{"formula": "CsSc3Th2S6", "sg": "P-3m1", "xc": "DFT-r2SCAN", "volume of the unit cell (12 atoms) [Å³]": 269.6, "volume per atom [Å³]": 22.47}
{"formula": "orthorhombic MgGaF5", "sg": "C222_1", "xc": "r²SCAN+rVV10", "volume of the unit cell (Z = 4) [Å³]": 302.7}